First-principles data

Within r2SCAN, W9C4 (R32) is found to have a spread of the superconducting gap over the Fermi surface in r2SCAN of 17 %, a coherence length without defects in r2SCAN of 88 nm, a London penetration depth without defects in r2SCAN of 82 nm, a product of λ and the phonons' mean square energy in r2SCAN of 528 meV² and a logarithmic mean energy of the phonons that couple in r2SCAN of 17.5 meV. Within r2SCAN+rVV10 shifted to the HSE06 gap, AgIn5Te8 (C2, monoclinic) is found to have a calculated onset above band gap of 0.63 eV, an onset of direct absorption at 10 per μm of 2.07 eV, a direct absorption at 589 nm of 11 per μm and an efficiency of an ideal solar cell 0.5 μm thick by direct absorption of 21.3 %.